Calculated properties

We ran Stillinger-Weber (force field) on β-HgS [F-43m] and found that its cell volume is 201.0 Å³ and its number of formula units Z is 4.

When FeIrPdNi [Pmmm] is calculated with MACE-MPA-0 (machine-learned potential), the unit-cell volume is 53.60 Å³ and the number of atoms in the cell is 4.

When CsBiMgSe3 [No. 63] is calculated with r²SCAN+rVV10, the unit cell volume (24 atoms) is 767.0 Å³.

When Ba(N3)2 [P21/m] is calculated with HSE06, the conventional cell volume is 231.0 Å³ and the number of atoms in the cell is 14.

When TlNiInF6 [P312] is calculated with r2SCAN, the unit cell volume is 154.9 Å³ and the number of formula units Z is 1.

We ran r2SCAN on LaYSc2 [No. 225] and found that its unit cell volume (Z = 4) is 477.8 Å³ and its volume per atom is 29.86 Å³.

We ran PBE on AlIn3P4 [No. 215] and found that its conventional cell volume is 198.3 Å³ and its number of atoms in the cell is 8.

We ran r2SCAN on SrMgPdGa2 [No. 44] and found that its volume of the conventional unit cell (Z = 2) is 214.6 Å³ and its volume per atom is 21.46 Å³.